DFT results

[r2SCAN+rVV10] amorphous 39.2SiO2-18.2B2O3-16.9Al2O3-25.7GeO2 (mol%) (remark: a learned potential made the glass): harmonic specific heat at 500 K = 0.901 J g⁻¹ K⁻¹, harmonic specific heat at 600 K = 0.959 J g⁻¹ K⁻¹
[r2SCAN+rVV10] amorphous 63SiO2-25GeO2-12ZrO2 (mol%) (remark: a learned potential made the glass; the cells have voids): harmonic specific heat at 100 K = 0.235 J g⁻¹ K⁻¹, harmonic specific heat at 150 K = 0.357 J g⁻¹ K⁻¹, harmonic specific heat at 200 K = 0.455 J g⁻¹ K⁻¹, harmonic specific heat at 250 K = 0.537 J g⁻¹ K⁻¹, harmonic specific heat at room temperature = 0.604 J g⁻¹ K⁻¹, harmonic specific heat at 400 K = 0.704 J g⁻¹ K⁻¹
[r2SCAN+rVV10] amorphous 22.2Nb2O5-4.4Ta2O5-73.4TeO2 (mol%) (remark: a learned potential made the glass): harmonic specific heat at 500 K = 0.462 J g⁻¹ K⁻¹, harmonic specific heat at 600 K = 0.478 J g⁻¹ K⁻¹
[r2SCAN+rVV10] a-Si24C46N11H19 (2.777 g/cm3) (remark: a learned potential made the glass): harmonic specific heat at 100 K = 0.151 J g⁻¹ K⁻¹, harmonic specific heat at 150 K = 0.309 J g⁻¹ K⁻¹, harmonic specific heat at 200 K = 0.471 J g⁻¹ K⁻¹, harmonic specific heat at 250 K = 0.623 J g⁻¹ K⁻¹, harmonic specific heat at room temperature = 0.762 J g⁻¹ K⁻¹, harmonic specific heat at 400 K = 0.989 J g⁻¹ K⁻¹
[r2SCAN+rVV10] a-Hf₂₅Mg₁₀.₄Sr₃.₁O₅₇.₉N₃.₇ (remark: a learned potential made the glass): harmonic specific heat at 100 K = 0.133 J g⁻¹ K⁻¹, harmonic specific heat at 150 K = 0.200 J g⁻¹ K⁻¹, harmonic specific heat at 200 K = 0.252 J g⁻¹ K⁻¹, harmonic specific heat at 250 K = 0.291 J g⁻¹ K⁻¹, harmonic specific heat at room temperature = 0.320 J g⁻¹ K⁻¹, harmonic specific heat at 400 K = 0.355 J g⁻¹ K⁻¹
[r2SCAN+rVV10] amorphous Ge33Te45Se22 (remark: a learned potential made the glass): harmonic specific heat at 500 K = 0.249 J g⁻¹ K⁻¹, harmonic specific heat at 600 K = 0.250 J g⁻¹ K⁻¹
[r2SCAN+rVV10] amorphous 51ZnO-30SiO2-19WO3 (mol%) (remark: a learned potential made the glass): harmonic specific heat at 500 K = 0.551 J g⁻¹ K⁻¹, harmonic specific heat at 600 K = 0.575 J g⁻¹ K⁻¹
[r2SCAN+rVV10] a-Si0.69Ca0.31O0.759N0.621 (remark: a learned potential made the glass): harmonic specific heat at 500 K = 0.914 J g⁻¹ K⁻¹, harmonic specific heat at 600 K = 0.968 J g⁻¹ K⁻¹